Mo$_{6}$CuAl (space group No. 200) was studied in HSE12s, where its unit cell volume equals 117.1 Å³ and its number of formula units Z equals 1.

Within r2SCAN, La$_{3}$Cu$_{2}$Ge$_{3}$ (space group No. 63) is found to have a unit cell volume (Z = 4) of 745.6 Å³.

Sn$_{3}$CdZnSe$_{5}$ (space group No. 8) was studied in PBE, where its unit cell volume (Z = 2) equals 522.7 Å³.

HfZrCl$_{8}$ (space group No. 3) was studied in PET-OMat-S+D3(BJ) (machine-learned potential), where its unit cell volume equals 275.4 Å³ and its number of atoms in the cell equals 10.

Within r2SCAN+rVV10, In$_{2}$Ge$_{2}$Te$_{5}$ (space group No. 162) is found to have a unit cell volume (54 atoms) of 1695 Å³.

Within r2SCAN, KMgBi (space group No. 129) is found to have a unit cell volume of 201.8 Å³, a number of atoms in the cell of 6 and a volume per atom of 33.64 Å³.

Al1 Ga2 In1 Sb4 (space group Cm, #8) was studied in PBE, where its unit cell volume equals 506.1 Å³ and its number of formula units Z equals 2.

Within CAM-B3LYP, Cd5ZnSe3STe2 (space group Cm) is found to have a unit cell volume (Z = 2) of 707.0 Å³.

Within HSE06, AlCo2Ni (space group P4/mmm) (remark: doubtful: it relaxed to a cell whose proportions differ from the given one's by over 8%) is found to have a unit cell volume (Z = 1) of 46.90 Å³ and a volume per atom of 11.72 Å³.

Within LDA, PdNi (space group No. 166) is found to have a unit cell volume (hexagonal axes, 6 atoms) of 73.92 Å³ and a volume per atom of 12.32 Å³.

Within HSE06, NaAlHf$_{2}$O$_{6}$ (space group No. 146) is found to have a unit cell volume (hexagonal axes) of 344.6 Å³, a number of formula units Z of 3 and a volume per atom of 11.49 Å³.

Within PET-OMat-S (machine-learned potential), BaSrZn$_{6}$In (space group No. 156) is found to have a unit cell volume of 207.2 Å³, a number of atoms in the cell of 9 and a volume per atom of 23.02 Å³.

Within r2SCAN+D3(BJ), NbMoSSe$_{3}$ (space group No. 156) is found to have a unit cell volume (6 atoms) of 123.4 Å³.

AgBiO$_{2}$ (space group No. 99) was studied in r2SCAN, where its unit cell volume equals 62.19 Å³, its number of atoms in the cell equals 4 and its volume per atom equals 15.55 Å³.

In$_{3}$GaSe$_{4}$ (space group No. 97) was studied in PBEsol, where its unit cell volume equals 405.8 Å³, its number of formula units Z equals 2 and its volume per atom equals 25.36 Å³.

NiInCl$_{3}$ (space group No. 140) was studied in r2SCAN+U+rVV10, where its unit cell volume equals 442.4 Å³, its number of atoms in the cell equals 20 and its volume per atom equals 22.12 Å³.

Within r2SCAN+rVV10, Na$_{2}$Be$_{3}$Al$_{2}$F$_{14}$ (space group No. 2) is found to have a unit cell volume of 551.9 Å³, a number of atoms in the cell of 42 and a volume per atom of 13.14 Å³.

Within Stillinger-Weber (force field), Cd6SeS3Te2 (space group C2) is found to have a unit cell volume (Z = 2) of 674.8 Å³.

Ba$_{2}$CaBiO$_{6}$ (space group No. 148) was studied in MACE-MPA-0 (machine-learned potential), where its unit cell volume (hexagonal axes, Z = 3) equals 513.1 Å³.

CdZn$_{3}$S$_{3}$Se (space group No. 160) was studied in SevenNet-0 (machine-learned potential), where its unit cell volume (hexagonal axes) equals 539.6 Å³ and its number of formula units Z equals 3.

Ca5In (space group C2/m) was studied in r2SCAN, where its unit cell volume equals 450.2 Å³ and its number of formula units Z equals 2.

Within MACE-MPA-0 (machine-learned potential), dihafnium silicide (Hf$_{2}$Si) (space group No. 140) is found to have a unit cell volume of 223.9 Å³ and a number of formula units Z of 4.

Within r2SCAN+rVV10, HfInBiSe (space group Cm) is found to have a unit cell volume (Z = 16) of 1607 Å³ and a volume per atom of 25.11 Å³.

CrNi$_{2}$Ir (space group No. 131) was studied in r2SCAN, where its unit cell volume equals 191.4 Å³, its number of atoms in the cell equals 16 and its volume per atom equals 11.96 Å³.

Ra$_{3}$Sr$_{3}$S$_{2}$O$_{4}$ (space group No. 2) was studied in r2SCAN+D3(BJ), where its unit cell volume (12 atoms) equals 287.4 Å³.

Within MEAM (force field), Mn$_{2}$FeNi (space group No. 99) is found to have a unit cell volume (4 atoms) of 47.84 Å³.

Within r2SCAN, Ti$_{2}$FeAl$_{2}$ (space group No. 141) is found to have a unit cell volume of 313.0 Å³, a number of atoms in the cell of 20 and a volume per atom of 15.65 Å³.

GdRh$_{2}$In (space group No. 123) was studied in r2SCAN, where its unit cell volume equals 72.52 Å³, its number of formula units Z equals 1 and its volume per atom equals 18.13 Å³.

Within PET-MAD-S 1.6 (machine-learned potential), Mg$_{6}$ZnSn (space group No. 38) is found to have a unit cell volume (16 atoms) of 343.0 Å³ and a volume per atom of 21.44 Å³.

C49 TiSi2 (space group Cmcm) was studied in PBEsol, where its unit cell volume (Z = 4) equals 166.9 Å³ and its volume per atom equals 13.91 Å³.

SnGeO$_{2}$ (space group No. 62) was studied in LDA, where its unit cell volume equals 244.2 Å³ and its number of atoms in the cell equals 16.

NdB6 (space group Pm-3m) was studied in PBEsol, where its unit cell volume (7 atoms) equals 69.37 Å³.